Q: What does r2SCAN+U give for KBaPuBr₆ (P4₂nm, No. 102)?
A: The energy above the convex hull is 55 meV/atom and the density is 3.96 g/cm³.

Task: estimate the r2SCAN result for Li₆AsS₅I (Cc, No. 9) (remark: signs depend on the cell's orientation).
Answer: piezoelectric stress coefficient e11 -0.11 C m⁻², piezoelectric stress coefficient e12 0.23 C m⁻², piezoelectric stress coefficient e13 -0.05 C m⁻², piezoelectric stress coefficient e15 -0.15 C m⁻², piezoelectric stress coefficient e24 -0.14 C m⁻² and piezoelectric stress coefficient e26 0.21 C m⁻²

Q: What does r2SCAN with HSE06 band edges give for a Mn_Zr center in zirconium tungstate (P2₁3, No. 198) (under the most favorable growth conditions for the defect) (remark: further charges may be stable)?
A: The charge-state +1 formation energy (E_F at the VB maximum) is 0.25 eV, the charge-state -1 formation energy (E_F at the VB maximum) is 4.05 eV and the charge-state -2 formation energy (E_F at the VB maximum) is 7.57 eV.

Q: What does r2SCAN give for VW4Mo3 (Immm)?
A: The vanadium 3d occupation number per atom is 3.8, the DOS-weighted average of E − E_F over occupied V 3d states is -1.95 eV, the tungsten 5d occupation number per atom is 4.9, the DOS-weighted average of E − E_F over occupied W 5d states is -2.96 eV, the molybdenum 4d occupation number per atom is 5.2 and the DOS-weighted average of E − E_F over occupied Mo 4d states is -2.89 eV.

Q: What does r2SCAN give for AlTa₄S₈ (F4̄3m, No. 216)?
A: The computed bandgap is 0.0 eV.

Task: estimate the r2SCAN result for Cs₂AgScF₆ (Fm3̄m, No. 225).
Answer: average volume per atom 18 Å3/atom

Q: What does HSE06+D3(BJ) give for MoSSe (Cm, No. 8)?
A: The computed lowest direct band-gap energy E_dir is 2.009 eV.

Task: estimate the PBEsol result for a (001)-oriented surface of UPO₄Cl (Cmcm, No. 63) (7.0 Å thick layer).
Answer: average nearest-neighbor distance 1.809 Å, film thickness (nucleus to nucleus) 5.102 Å and shortest interatomic distance 1.538 Å

Q: What does r2SCAN+rVV10 give for Sr5As2OSe (Cmc21)?
A: The energy above the convex hull is 86 meV/atom, the E_coh is 4.29 eV/atom and the density is 4.44 g/cm³.

Task: estimate the PBEsol result for Sr₂BiSbO₆ (R3̄, No. 148) (at 4 GPa).
Answer: wavenumber of the lowest-lying optical phonon at the Brillouin zone centre (negative if imaginary) 69.99 1/cm, ε_∞ (isotropic average) 5.085, polarization-averaged long-wavelength refractive index 2.255 and Δn (n_e − n_o) -0.103

Q: What does r2SCAN+rVV10 give for C15H11NOS2 (P-1)?
A: The formation energy per atom is 0.0 eV/atom.

Q: What does r2SCAN give for Mg₄NbO₅ (I4/m, No. 87)?
A: The wavenumber of the lowest-lying optical phonon at the Brillouin zone centre (negative if imaginary) is 201.4 1/cm.

Task: estimate the r2SCAN+rVV10 result for Ag₃CuIn₄Te₈ (P4̄, No. 81) (T = 300 K).
Answer: third-order force as a percentage of the second-order force for classical thermal displacements 24, 4ph percentage of the scattering rate of heat-carrying modes 25 and wave-like tunneling share of κ_L in percent 7

Task: estimate the r2SCAN+rVV10 result for C₁₃H₁₅N₃O₂ (P1̄, No. 2).
Answer: C11 20.3 GPa, C12 7.3 GPa, C13 10.2 GPa, C22 27.4 GPa, C23 12.9 GPa and C33 47.0 GPa

Task: estimate the r2SCAN result for Be₆Al₆C₃Se₅S₄ (P4̄m2, No. 115).
Answer: density 3.38 g/cm³, E_hull (compound itself excluded from the hull) 38 meV/atom and E_coh 4.63 eV/atom

Q: What does r2SCAN give for La2Pt3Ge (Pmm2)?
A: The unscreened plasma frequency is 3.33 eV, the rms electron group velocity at E_F is 4.43 ×10⁵ m/s, the bulk resistivity × electron mean free path is 20.3 ×10⁻¹⁶ Ω m², the minimum unscreened plasma frequency is 3.07 eV, the maximum Drude plasma frequency is 3.67 eV and the product of bulk resistivity and mean free path (ρ_0λ) along the optimal axis is 16.9 ×10⁻¹⁶ Ω m².